Simulation summary

When Sb substituting for Si (5-fold site) in CaCu4Si3 in P4/mmm (1 in 12) is calculated with HSE, the DOS within ~0.4 eV of E_F is 0.270 states/eV per atom.
We ran DFT-LDA on Fe2Pt5Ni3 in P4/mmm, No. 123 and found that its DOS within ~0.4 eV of E_F is 1.415 states/eV per atom, its near-E_F spin polarization is 5.92 % and its largest atomic spin magnetic moment is 2.544 μ_B.
We ran HSE on Mg substituting for In in HfAu2In in Fm-3m (1 in 8) and found that its DOS within ~0.4 eV of E_F is 0.226 states/eV per atom.
We ran r²SCAN on O_i^0 in SrAg4Ge2 in P2/m, No. 10 (28-atom cell) and found that its DOS within ~0.4 eV of E_F is 0.320 states/eV per atom.
We ran r²SCAN on an isolated sheet of WOF3 and found that its DOS within ~0.4 eV of E_F is 0.549 states/eV per atom.
When Sc2Ag2AlGa in Amm2, No. 38 is calculated with r²SCAN, the DOS within ~0.4 eV of E_F is 0.608 states/eV per atom and the Γ-point frequency of the computational cell's topmost phonon branch is 310.3 1/cm.
When Fe2Ru5Si in Pbam, No. 55 is calculated with r²SCAN (remark: not the ground state), the DOS within ~0.4 eV of E_F is 0.831 states/eV per atom, the near-E_F spin polarization is 38.01 %, the shear modulus (VRH average) is 125.6 GPa, the aggregate Young's modulus Y (VRH) is 325.5 GPa, the largest atomic spin magnetic moment is 2.937 μ_B and the ν_H is 0.295.
We ran r²SCAN on NaPoSe2 in I41/amd and found that its DOS within ~0.4 eV of E_F is 0.209 states/eV per atom.
We ran HSE on VCr3 in P4/mmm and found that its DOS within ~0.4 eV of E_F is 0.430 states/eV per atom.
When WVC2 in P31m is calculated with HSE, the DOS within ~0.4 eV of E_F is 0.248 states/eV per atom, the shear modulus (VRH average) is 148.0 GPa, the aggregate Young's modulus Y (VRH) is 383.8 GPa, the elastic stiffness c11 is 505.4 GPa, the elastic stiffness c12 is 229.8 GPa and the elastic stiffness c13 is 172.8 GPa.
When Pt_Ni in NiIn2Te4 in I-4, No. 82 (1 in 5) is calculated with GGA-PBEsol, the DOS within ~0.4 eV of E_F is 0.648 states/eV per atom.
We ran GGA-PBEsol on Mg_Ta in TaS2 (tantalum(IV) sulfide) in R-3m, No. 166 (1 in 8) (remark: doubtful) and found that its DOS within ~0.4 eV of E_F is 0.363 states/eV per atom.
When SrAg9Zn3 in C2/m, No. 12 is calculated with vdW-DF3-opt2, the DOS within ~0.4 eV of E_F is 0.339 states/eV per atom.
When V_Hf^0 (next to 12 Fe, 1 Hf and 3 Mo) in Hf3MoFe8 in Cm, No. 8 (36-atom cell) is calculated with GGA-PBEsol, the DOS within ~0.4 eV of E_F is 1.055 states/eV per atom, the near-E_F spin polarization is -5.35 %, the total spin magnetic moment of the cell is 33.66 μ_B and the largest atomic spin magnetic moment is 1.726 μ_B.
We ran DFT-LDA on Hg_Ag (site 1 of 2) in Ag3F8 in P21/c, No. 14 (8.33% Hg) and found that its DOS within ~0.4 eV of E_F is 0.299 states/eV per atom.
When V_Hf^0 (next to 6 C) in Hf3Zr3C4N2 in P-3m1, No. 164 (36-atom cell) is calculated with r2SCAN+D3(BJ)-ATM, the DOS within ~0.4 eV of E_F is 0.161 states/eV per atom.